Crystal  Symmetry  Method  Remark  Energy of formation [eV/atom]  observed
V2Fe4Al3  P-3m1, #164  DFT-r2SCAN  -  -0.2  -
YTeF  P6_3mc, #186  PBEsol+D3(BJ)  -  -2.5  -
MgPb7SSe7  P3m1, #156  optB88-vdW  doubtful: it includes the strain energy of another functional's geometry  -0.5  -
NaOH·H2O  C2/m, #12  r2SCAN+rVV10  -  -1.3  NaOH(H2O) (Pbca): formation enthalpy -732.7 kJ/mol (298 K)
Li4Zn2InSbS8  P2, #3  r2SCAN+rVV10  -  -1.0  -
ordered In0.75Al0.25Sb  P-43m, #215  HSEsol  -  -0.2  -
Zr4GeC2S  P-6m2  PET-OMat-S (machine-learned potential)  -  -1.1  -
TbNiB4  I4/mmm, #139  DFT-r2SCAN  -  -0.6  -
Nb2CuCS2  P3m1, #156  PET-OMAD-S (machine-learned potential)  -  -0.8  -
CsRbMgSe2  I-4m2, #119  DFT-PBEsol  -  -0.8  -
Ti6C4As  Cmcm, #63  DFT-r2SCAN  -  -1.0  -
V3CoGaTe8  R3m  SevenNet-0 (machine-learned potential)  -  -0.3  -
Cs2HgNiCl6  I4/mmm  r2SCAN+rVV10  -  -1.6  -
RbSeO2F  P2_1/m, #11  DFT-r2SCAN  -  -1.7  -
Sb3Te2S2  C2/m, #12  N12  doubtful: it includes the strain energy of another functional's geometry  0.0  -
Pb5V3O13  P-1, #2  r2SCAN+U  -  -1.9  -
MgBe2As2  P-3m1  DFT-r2SCAN  -  -0.4  -
AlTaO4  P2_1/c, #14  DFT-r2SCAN  -  -3.1  -
ordered W0.5Mo0.5  P2_1/m, #11  DFT-HSE06  doubtful: it includes the strain energy of another functional's geometry  0.0  -
MgCdSnF6  P312, #149  DFT-r2SCAN  -  -2.8  -
CsTa3O6(SeO3)2  P-3m1  r2SCAN+D3  -  -2.3  -
Am  Fm-3m, #225  DFT-r2SCAN  -  0.0  -
Cs2NpBr6  Fm-3m, #225  DFT-r2SCAN  doubtful: the cell isn't fully relaxed  -2.0  formation enthalpy -1682.3 kJ/mol (298.15 K)
NbMoSi4  C2/m  vdW-DF-C09  doubtful: it includes the strain energy of another functional's geometry  -0.5  -
SrCd2Sb2  P-3m1, #164  HSE06+D3  -  -0.6  -
CsBiCuF6  P1, #1  r2SCAN+U  -  -2.4  -
Hf2CoB2  P4/mbm  DFT-r2SCAN  -  -0.7  -
CoPdS3  R3c, #161  DFT-r2SCAN  -  -0.3  -
CsSrSbBr6  P312  r2SCAN+rVV10  -  -1.5  -
Mn3ZnN antiperovskite  -  MS2  -  -0.2  -
C8H20Cl4CuN2O4  P2_1/c, #14  r2SCAN+rVV10  -  -0.6  -
KP  P2_12_12_1, #19  r2SCAN+rVV10  -  -0.6  -